Calculated properties

formula; symmetry; case; measured; functional; result
YAl2N3; Cmc21; p-type conduction; -; r2SCAN + SOC; "Seebeck coefficient at 300 K (doping 1e+18 per cm³) 543 μV/K; Seebeck coefficient at 300 K (doping 1e+19 per cm³) 347 μV/K; Seebeck coefficient at 300 K (doping 1e+20 per cm³) 172 μV/K; Seebeck coefficient at 300 K (doping 1e+21 per cm³) 78 μV/K"
Bi2Pd3RhO8; P-1; -; -; DFT (r2SCAN); states at the Fermi level 0.26 per eV per atom
FePtMn2Ni4; Amm2; -; -; TM; net moment 1.59 μB per atom
Cd2ZnO3; Imm2; (110) face, outermost layer half a plane of O, subsurface Cd, from the bulk band edges; -; DFT (r2SCAN); surface electron affinity 5.28 eV
Rb2MnZr3S8; R3m; -; -; hybrid DFT (HSE06); calculated band gap 1.60 eV
La2PtAu3Zn4; P-4m2; -; -; DFT (r2SCAN); "interband ε2 (0.5 eV) 103; interband ε2 (0.75 eV) 62; interband ε2 (1 eV) 43; interband ε2 (1.25 eV) 28; interband ε2 (1.5 eV) 22; interband ε2 (2 eV) 13"
MnFeB3; Cmcm; -; -; PBEsol+DMFT at 600 K with a fixed double counting; "magnetic ions' share of the states at the poorer edge of the gap by DMFT, taken as 0 if there is no gap or a wide band sets it 0.00 %; mean lasting moment of the Mn atoms by DMFT 1.47 μB"
ordered CdS0.75Te0.25; R3m; (11-20) face, 10.6 Å slab; -; HISS+SOC; surface electron affinity 3.89 eV
CsAsSe2; P21/c; start: r²SCAN; -; G₀W₀@r2SCAN; "least direct gap by G0W0 from r2SCAN 2.90 eV; excess of the least direct gap over the band gap by G0W0 from r2SCAN 0.00 eV"
antiperovskite Sc3AlN; -; -; Young's modulus = 249 GPa (cubic); DFT (r2SCAN); "shear modulus 93.8 GPa; Young's modulus 222 GPa; Poisson ratio 0.18; density 3.42 g/cm³; hydrostatic bulk modulus 116 GPa; universal anisotropy index 0.00"
trivanadium tetrasulfide; P63/m; -; -; DFT (r2SCAN); "field gradient Vzz (V) -3.37 ×10²¹ V/m²; field gradient's asymmetry (V) 0.53; quadrupole coupling size (V) 4.23 MHz; highest NQR line (V) 0.880 MHz"
Sc2MgSn3; C2/c; -; -; DFT (r2SCAN); "interband ε2 (0.5 eV) 52; interband ε2 (0.75 eV) 48; interband ε2 (1 eV) 42; interband ε2 (1.25 eV) 39; interband ε2 (1.5 eV) 35; interband ε2 (2 eV) 30"
ordered Zr0.5Ti0.5Bi2; I422; -; -; r2SCAN+rVV10; "electrons per atom (filled shells, Bi 6p) 3.3; band centre from the Fermi level (filled shells, Bi 6p) -3.02 eV"
GaUF6; Fm-3m; -; -; hybrid DFT (HSE06); sizes of the largest moments within atomic spheres (U) 0.87 μB
TaIrAl; I4mm; -; -; DFT (r2SCAN); "field gradient Vzz (Ta) 12.4 ×10²¹ V/m²; field gradient's asymmetry (Ta) 0.00; quadrupole coupling size (Ta) 952 MHz; highest NQR line (Ta) 204 MHz; field gradient Vzz (Al) -1.16 ×10²¹ V/m²; field gradient's asymmetry (Al) 0.00"
Li5AsO; P21/m; -; -; the RPA on the volume (on r2SCAN's orbitals); volume by the RPA 12.26 Å³ per atom